{"compound": "Ti2ScSr3O9", "space_group": "P-3m1", "method": "DFT-HSE06", "maximum absolute site-projected moment within O spheres [Bohr magnetons]": 0.15}
{"compound": "FeCu5Y2Ba4O14", "space_group": "Cmmm", "method": "DFT-HSE06", "maximum absolute site-projected moment within Fe spheres [Bohr magnetons]": 2.59, "maximum absolute site-projected moment within Cu spheres [Bohr magnetons]": 0.68}